Computed values

Crystal  Symmetry  Functional  Result
orthorhombic Au2GeS3  #36  DFT (r2SCAN)  conventional cell volume (Z = 4) 573.8 Å³; volume per atom 23.91 Å³
InGaS3  Cmc21  optB86b-vdW  volume of the conventional unit cell 450.4 Å³; number of atoms in the cell 20; volume per atom 22.52 Å³
trigonal Th2N3H  #156  r2SCAN+rVV10  unit cell volume (Z = 1) 84.78 Å³
tetragonal AuAg2S2  #139  DFT (r2SCAN)  unit cell volume (10 atoms) 207.5 Å³; volume per atom 20.75 Å³
monoclinic SrCe5Ni3  #11  DFT (r2SCAN)  unit cell volume (Z = 2) 442.6 Å³
tetragonal Sr2InO3Cl  #129  SCAN+rVV10  cell volume V 241.7 Å³; number of atoms in the cell 14
orthorhombic ordered Na2AuP0.5Sb0.5  #38  optB88-vdW  cell volume (16 atoms) 379.5 Å³
tetragonal CuScO2  #123  RPBE+U  unit-cell volume (4 atoms) 44.03 Å³
monoclinic ordered Sn0.4Ge0.6S0.2Te0.5Se0.3  #6  DFT (PBEsol)  volume of the conventional unit cell (20 atoms) 509.7 Å³
trigonal Ga5InN6  #164  DFT (LDA)  unit-cell volume 115.9 Å³; number of atoms in the cell 12
trigonal LiAgRuCl6  #163  DFT (r2SCAN)  cell volume (Z = 2) 393.1 Å³
tetragonal LuCu2GaS4  #82  DFT (PBEsol)  unit cell volume 318.2 Å³; number of formula units Z 2